Q: What does G0W0 with the Bethe-Salpeter equation (from r2SCAN) give for Ba3Si6O12N2 (P-3) (remark: estimated for the indirect exciton, with the direct one at 7.10 eV)?
A: The calculated optical gap by G0W0 and the Bethe-Salpeter equation is 6.84 eV.
Experimentally, it has an optical gap of 5.25 eV (powder, Tauc plot with exponent 1/2, diffuse reflectance).

Task: estimate the r2SCAN+rVV10 result for PuBr3-type DyCl3(001) on hexagonal ZnO(10-10).
Answer: work of separation 0.447 J/m², shortest distance across 2.18 Å and interface dipole 0.823 eV

Q: What does r2SCAN meta-GGA give for rhombohedral PdPt2Cu (R-3m)?
A: The states at the Fermi level per eV per atom of its element (Pd 4d) is 1.27, the states at the Fermi level per eV per atom of its element (Pt 5d) is 0.99 and the states at the Fermi level per eV per atom of its element (Cu 3d) is 0.38.

Task: estimate the r2SCAN meta-GGA result for Sc10Ge4N3 (I4/mmm).
Answer: bulk modulus 113 GPa